When SrCaAuSi3 (Fmmm) is calculated with r2SCAN meta-GGA, the N(EF) is 0.12 per eV per atom.

When FeNiAl2 intermetallic (P4/mmm, No. 123) is calculated with r2SCAN meta-GGA, the N(EF) is 0.35 per eV per atom.

We ran r2SCAN meta-GGA on La3PtAg intermetallic (P-1, No. 2) and found that its N(EF) is 0.88 per eV per atom.

When YbPtIn4 intermetallic (Cmcm, No. 63) is calculated with r2SCAN meta-GGA, the N(EF) is 0.46 per eV per atom.

When MgCrRu2 intermetallic (P4/mmm, No. 123) is calculated with r2SCAN meta-GGA, the N(EF) is 0.76 per eV per atom.

When V4AuGa intermetallic (Cmmm, No. 65) is calculated with r2SCAN meta-GGA, the N(EF) is 0.92 per eV per atom.